Simulation summary

compound & symmetry & case & method & remark & result \\
\hline
Ti$_2$AgPdGa$_2$ & P$\bar{6}$m2 & - & SCAN & - & density of states within about 0.2 eV of the Fermi energy 0.709 states/eV per atom \\
Ti$_3$Au$_2$In & P4/mmm & under 8 GPa pressure & r2SCAN-L & - & density of states within about 0.2 eV of the Fermi energy 0.773 states/eV per atom; degree of spin polarisation around E$_F$ 6.77 % \\
Rh2AgSi & P4/mmm & (110) surface, 4.0 Å film & DFT-HSE06 & - & density of states within about 0.2 eV of the Fermi energy 0.438 states/eV per atom \\
VW$_2$Ge$_3$Si$_3$ & I4mm & - & GAM & - & density of states within about 0.2 eV of the Fermi energy 0.308 states/eV per atom \\
URh2Ge2 & P4/nmm & - & DFT-r2SCAN & not the ground state & density of states within about 0.2 eV of the Fermi energy 0.855 states/eV per atom; degree of spin polarisation around E$_F$ 49.31 %; highest spin moment of any atom 2.352 μB \\
AgPdSn & Amm2 & keeping the AgInSn lattice & DFT-HSE06 & - & density of states within about 0.2 eV of the Fermi energy 0.351 states/eV per atom; Fermi-surface average of v$_F$ 8.372 10⁵ m/s \\
HfPdAgGa & F$\bar{4}$3m & - & MS-PBEl & - & density of states within about 0.2 eV of the Fermi energy 0.350 states/eV per atom; Fermi-surface average of v$_F$ 5.709 10⁵ m/s \\
Zn$_5$Ge & C2/m & keeping the Pd$_5$Ge lattice & DFT-r2SCAN & - & density of states within about 0.2 eV of the Fermi energy 0.308 states/eV per atom \\
Zr2Ge & P-62m & - & DFT (LDA) & - & density of states within about 0.2 eV of the Fermi energy 0.706 states/eV per atom \\
Pt$_2$Se$_3$Te & P3m1 & -1% strain applied along the [1$\bar{1}$00] axis & optB88-vdW & - & density of states within about 0.2 eV of the Fermi energy 0.288 states/eV per atom; E(ε) − E(0) 0.717 meV per atom; uniaxial stress (+ tensile, − compressive) -1.030 GPa \\
Ni2ZrGe2 & P4/nmm & (100) surface, 5.7 Å film & DFT (LDA) & - & density of states within about 0.2 eV of the Fermi energy 0.776 states/eV per atom \\
CuSb$_2$PtO$_6$ & R3 & - & r2SCAN-L & - & density of states within about 0.2 eV of the Fermi energy 0.538 states/eV per atom \\
Ga$_2$AsTe & R$\bar{3}$m & - & OFR2 & - & density of states within about 0.2 eV of the Fermi energy 0.295 states/eV per atom; Fermi-surface average of v$_F$ 9.541 10⁵ m/s \\
MnRu$_3$Co & I4mm & keeping the MnFe$_3$Co lattice & DFT-PBEsol & - & density of states within about 0.2 eV of the Fermi energy 1.204 states/eV per atom; degree of spin polarisation around E$_F$ 2.02 %; highest spin moment of any atom 2.084 μB \\
TiNb2WN4 & P3m1 & - & DFT-r2SCAN & - & density of states within about 0.2 eV of the Fermi energy 0.274 states/eV per atom \\
TiNb$_4$ & C2/m & +0.8% strain applied along the [100] axis & r2SCAN+rVV10 & - & density of states within about 0.2 eV of the Fermi energy 1.318 states/eV per atom \\
FeAlSn & I4mm & +2.25% (001) biaxial strain, out-of-plane dimension fixed & LAK & - & density of states within about 0.2 eV of the Fermi energy 0.580 states/eV per atom; Fermi-surface average of v$_F$ 5.436 10⁵ m/s; degree of spin polarisation around E$_F$ -20.66 %; highest spin moment of any atom 2.590 μB \\
Ti$_2$V$_4$Pd$_3$ & Fmm2 & sheared by +1.5% between the [010] and [001] axes & vdW-DF2 & - & density of states within about 0.2 eV of the Fermi energy 1.552 states/eV per atom; E(ε) − E(0) 0.758 meV per atom; shearing stress 1.007 GPa \\
Zr4InN2S & P-6m2 & - & DFT-PBEsol & - & density of states within about 0.2 eV of the Fermi energy 0.384 states/eV per atom; Hill shear modulus 87.66 GPa; Young's modulus E in the Hill approximation 222.7 GPa; elastic modulus C$_{11}$ 258.8 GPa; elastic modulus C$_{12}$ 112.0 GPa; elastic modulus C$_{13}$ 109.8 GPa \\
MoPt2-type WPt$_2$ & - & - & DFT-HSE06 & - & density of states within about 0.2 eV of the Fermi energy 0.431 states/eV per atom; Fermi-surface average of v$_F$ 6.840 10⁵ m/s \\
La$_4$Mg$_3$Ga & R$\bar{3}$m & under 3 GPa pressure & DFT-HSE06 & - & density of states within about 0.2 eV of the Fermi energy 0.808 states/eV per atom \\
Co$_5$Pd$_3$ & R3m & ferromagnetically ordered & r2SCAN+rVV10 & - & density of states within about 0.2 eV of the Fermi energy 0.841 states/eV per atom; degree of spin polarisation around E$_F$ -66.69 %; highest spin moment of any atom 2.162 μB \\
FeGa$_2$Si & P6$_3$/mmc & (0001) plane strained biaxially by -2.4% & DFT-PBEsol & - & density of states within about 0.2 eV of the Fermi energy 0.408 states/eV per atom; E(ε) − E(0) 17.78 meV per atom; mean in-plane stress (negative in compression) -9.439 GPa \\
NbAu$_2$ & P6/mmm & (0001) plane strained biaxially by +1% & rMS-RPBEl & - & density of states within about 0.2 eV of the Fermi energy 0.318 states/eV per atom; E(ε) − E(0) 4.337 meV per atom; mean in-plane stress (negative in compression) 4.220 GPa \\